Computed values

| crystal | space group | system | method | remark | result | experiment |
|---|---|---|---|---|---|---|
| Ba4BiSbO | I4mm | electrons | HSE06 with spin–orbit coupling | - | Seebeck coefficient (1e+18 cm⁻³ doping, 600 K) -420 uV/K; Seebeck coefficient (1e+19 cm⁻³ doping, 600 K) -231 uV/K; Seebeck coefficient (1e+20 cm⁻³ doping, 600 K) -94 uV/K | - |
| Ti3Ni4Bi4 | I-42m | - | r2SCAN meta-GGA | - | position of the strongest infrared absorption band 233 cm⁻¹; highest infrared intensity among the vibrational modes 1240 km/mol; IR intensity summed over all modes 3876 km/mol; highest polar longitudinal optical phonon frequency 272 cm⁻¹ | - |
| cubic lithium bromide (100) on a tetragonal BST50(110) [perovskite (100)] substrate | - | - | r2SCAN+rVV10 | - | work of separation W_sep 0.942 J m-2; shortest nearest-neighbour distance across the interface 2.10 Å; interface dipole 0.521 eV | - |
| melt-quenched amorphous (HfO2)0.824(Ta2O5)0.176 | - | - | r2SCAN+rVV10 | a learned potential made the glass | harmonic specific heat at 100 K 0.119 kJ/(kg K); harmonic specific heat at 150 K 0.175 kJ/(kg K); harmonic specific heat at 200 K 0.219 kJ/(kg K); harmonic specific heat at 250 K 0.252 kJ/(kg K); harmonic specific heat at 300 K 0.276 kJ/(kg K); harmonic specific heat at 400 K 0.308 kJ/(kg K) | - |
| Ca2RuRhGe2 | P-4m2 | - | r2SCAN meta-GGA | - | n(Ge 4p) per atom summed over filled states 3.3; EF-referenced center of mass of the occupied Ge 4p partial DOS -3.21 eV | - |
| GeSiON2 | Cm | - | r2SCAN meta-GGA | - | energy above the hull (EAH) 51 meV per atom; atomisation energy per atom 5.43 eV atom⁻¹; density ρ 3.78 g/cm³ | - |
| ZnSeO4 (zinc selenate) | Pnma | - | r2SCAN meta-GGA | - | formation energy per atom -1.03 eV atom⁻¹ | ZnSeO4 (phase not stated): formation enthalpy -664.73 kJ/mol (298.15 K, solution calorimetry) |
| Pnma CoB(210) on Fm-3m Mg2Sn(110) | - | - | r2SCAN+rVV10 with HSE06 band edges | this method failed a lab check: a barrier's change between two metals on one substrate | n-type Schottky barrier height -0.02 eV; p-type Schottky barrier height 0.06 eV | - |